LaPb2NbO6 [Pmm2] was studied in SevenNet-0+D3(BJ) (machine-learned potential), where its unit cell volume equals 174.7 Å³, its number of atoms in the cell equals 10 and its volume per atom equals 17.47 Å³. Within r2SCAN+rVV10, Tl2SiTe4 [Pnma] is found to have a unit-cell volume of 932.4 Å³ and a number of atoms in the cell of 28. Within MACE-MPA-0 (machine-learned potential), TiVO4 [I41md] is found to have a conventional cell volume (Z = 4) of 252.6 Å³. PtS2 [P63mc] was studied in PET-MAD-S 1.6+D3(BJ) (machine-learned potential), where its cell volume V (Z = 2) equals 113.5 Å³ and its volume per atom equals 18.91 Å³. Within SevenNet-l3i5 (machine-learned potential), SiGe3O8 [Cmmm] is found to have a unit cell volume of 222.0 Å³ and a number of atoms in the cell of 24. Within DFT (r2SCAN), W5Al2B4 [Immm] is found to have a cell volume (Z = 2) of 253.2 Å³. GdAuCd [P-62m] was studied in DFT (r2SCAN), where its volume of the unit cell (Z = 3) equals 207.6 Å³. Within DFT (PBEsol), Ti4Mn2Ir4NiPtAl4 [I-42m] is found to have a cell volume V (Z = 2) of 430.8 Å³. Within PBE+U, SrCa3CrO6 [C2/c] is found to have a cell volume (Z = 4) of 594.9 Å³. ZrVC2 [R-3m] was studied in DFT (r2SCAN), where its conventional cell volume (hexagonal axes) equals 130.7 Å³ and its number of atoms in the cell equals 12. Within DFT (r2SCAN), HfNb2H4 [I41/a] is found to have a volume of the unit cell of 268.8 Å³ and a number of atoms in the cell of 28. delta-tantalum nitride [Fm-3m] was studied in r2SCAN+SOC, where its volume of the unit cell equals 84.95 Å³, its number of atoms in the cell equals 8 and its volume per atom equals 10.62 Å³.